[r2SCAN meta-GGA] TiV5 [P-1]: mean Bader basin volume (Ti) = 11.4 Å³, mean Bader basin volume (V) = 14.5 Å³